DFT results

With PBEsol+DMFT, we obtain for a sheet of V2Sn3S10 in C2/m (2 layers) a coefficient of the T-linear term in the electronic heat capacity of 59.76 mJ/(mol K²).
Calculations on tetragonal ScTi2Al4 in I4/mmm, no. 139 with PBEsol+DMFT yield a coefficient of the T-linear term in the electronic heat capacity of 17.955 mJ/(mol K²).